Calculated properties

rhombohedral Na4LiPa3Te8 [R-3m] by r2SCAN+rVV10 → magnetization M 0.25 Bohr magnetons per atom
orthorhombic Ti3Al5 [Pmmm] by r²SCAN → magnetization M 0.00 Bohr magnetons per atom
monoclinic LaMg11Hg [C2/m] by r²SCAN → magnetization M 0.00 Bohr magnetons per atom
monoclinic tungsten tetrachloride [C2/m] by LAK (remark: in its own antiferromagnetic order) → magnetization M 0.00 Bohr magnetons per atom
monoclinic KBBr3 [P21/c] by r²SCAN → magnetization M 0.00 Bohr magnetons per atom
tetragonal Ir3Si4 [I4122] by GGA-PBEsol → magnetization M 0.00 Bohr magnetons per atom
monoclinic Fe6CoNi5 [P2/m], under an applied pressure of 6 GPa by r²SCAN → magnetization M 1.77 Bohr magnetons per atom
hexagonal Y6FeSb2 [P-62m] by r²SCAN → magnetization M 0.06 Bohr magnetons per atom